Computed values

With DFT (r2SCAN), we obtain for pyrite-type PdS2 a unit cell volume of 208.1 Å³ and a number of formula units Z of 4. Calculations on CsH2N (P21/m, #11) with r2SCAN+D4 yield a unit cell volume (Z = 2) of 140.3 Å³ and a volume per atom of 17.54 Å³. With DFT (r2SCAN), we obtain for Mn2HfP2 (I4/mmm, #139) a unit cell volume of 128.4 Å³, a number of formula units Z of 2 and a volume per atom of 12.84 Å³. Calculations on ferruccite (NaBF4) (Cmcm, #63) with DFT (LDA) yield a conventional cell volume (Z = 4) of 253.5 Å³ and a volume per atom of 10.56 Å³. Calculations on VBr3 (C2/m, #12) with r2SCAN+U+rVV10 yield a cell volume V (Z = 4) of 443.4 Å³. Calculations on In5Zn3Ca2 (Ibam, #72) with DFT (r2SCAN) yield a cell volume of 938.8 Å³ and a number of formula units Z of 4. With DFT (r2SCAN), we obtain for B2PSb (I-42d, #122) a volume of the conventional unit cell of 232.0 Å³ and a number of formula units Z of 4. Calculations on V2TaNbC4 (P4/mmm) with DFT-PBE yield a cell volume V of 82.22 Å³, a number of formula units Z of 1 and a volume per atom of 10.28 Å³. With DFT (r2SCAN), we obtain for NbCaBa2O6 (Fm-3m, #225) a unit cell volume (40 atoms) of 616.4 Å³. Calculations on Mo2MgO4 (Fd-3m, #227) with hybrid DFT (HSE06) yield a unit-cell volume (Z = 8) of 651.8 Å³. Calculations on Sn2In2O5 (P2/c, #13) with r2SCAN+rVV10 yield a unit-cell volume (Z = 2) of 282.2 Å³. With PET-MAD-S 1.6 (machine-learned potential), we obtain for cubic PbCsBr3 (Pm-3m, #221) a unit-cell volume of 209.3 Å³ and a number of formula units Z of 1.